We ran r²SCAN on orthorhombic NaIn(TeO₃)₂ (No. 61) and found that its unit-cell volume is 1206 Å³ and its number of formula units Z is 8.
We ran GGA-PBEsol on cubic Ag₄TeO₄S (No. 198) and found that its unit cell volume is 644.4 Å³ and its number of formula units Z is 4.
When tetragonal Sr₂AlO₃H (No. 107) is calculated with LDA, the unit-cell volume is 173.5 Å³ and the number of formula units Z is 2.
We ran GGA-PBEsol on monoclinic PtCo₃GeSi₃ (No. 6) and found that its unit cell volume is 100.7 Å³ and its number of formula units Z is 1.
When tetragonal Nb₂CoIrPt₈ (No. 115) is calculated with SevenNet-l3i5 (machine-learned potential), the unit-cell volume is 204.9 Å³, the number of formula units Z is 1 and the volume per atom is 17.08 Å³.
We ran r²SCAN on tetragonal Hg₃BeSe₄ (No. 121) and found that its conventional cell volume (Z = 2) is 412.0 Å³ and its volume per atom is 25.75 Å³.
We ran r²SCAN on orthorhombic VNiPd (No. 59) and found that its unit cell volume (12 atoms) is 152.7 Å³.
When Ga3AlN4 (P3m1) is calculated with GGA-PBEsol, the unit-cell volume is 92.12 Å³ and the number of formula units Z is 1.
When rhombohedral KAuH₂ (No. 166) is calculated with PBEsol+D3, the unit cell volume (hexagonal axes) is 235.0 Å³ and the number of atoms in the cell is 12.
When rhombohedral BaNi₃ (No. 166) is calculated with OFR2, the unit cell volume (hexagonal axes, Z = 3) is 225.3 Å³.
We ran GGA-PBE on cubic TaIr₂Zn (No. 225) and found that its unit cell volume (16 atoms) is 245.3 Å³.
When orthorhombic Lu₃La₃Ga₂O₁₀ (No. 42) is calculated with GGA-PBEsol, the cell volume is 996.6 Å³ and the number of atoms in the cell is 72.
When PtSi (Pm-3m) is calculated with GGA-PBE, the unit cell volume (Z = 1) is 29.20 Å³.
We ran r2SCAN+rVV10 on Ba2CaCl6 (P21/c) and found that its unit cell volume is 524.5 Å³ and its number of formula units Z is 2.
When tetragonal cadmium telluride (No. 136) is calculated with SOGGA11, the unit-cell volume is 324.1 Å³ and the number of atoms in the cell is 8.
We ran r²SCAN on Nb5Si3N (P63/mcm) and found that its unit-cell volume is 261.7 Å³, its number of atoms in the cell is 18 and its volume per atom is 14.54 Å³.
When trigonal AuCd (No. 157) is calculated with r²SCAN, the volume of the conventional unit cell (Z = 9) is 338.6 Å³.
We ran r2SCAN+rVV10 on NbVO5 (Pnma) and found that its volume of the unit cell (Z = 4) is 389.5 Å³.
When rhombohedral ZrSHCl (No. 160) is calculated with r2SCAN+D3(BJ), the unit cell volume (hexagonal axes, Z = 3) is 202.5 Å³.
When orthorhombic MoCo₃ (No. 59) is calculated with GGA-PBEsol, the volume of the unit cell (8 atoms) is 89.00 Å³.
We ran GGA-PBE on H2Si2O3 (I213) and found that its cell volume (Z = 4) is 640.6 Å³.
When orthorhombic ScHfAu₄Si₂ (No. 38) is calculated with GGA-PBEsol, the unit cell volume (16 atoms) is 273.8 Å³.
We ran r²SCAN on tetragonal NbSiAs (No. 129) and found that its unit-cell volume (6 atoms) is 97.20 Å³.
When tetragonal Hg₂SnSiAs₄ (No. 82) is calculated with HSE, the unit cell volume (16 atoms) is 418.8 Å³ and the volume per atom is 26.18 Å³.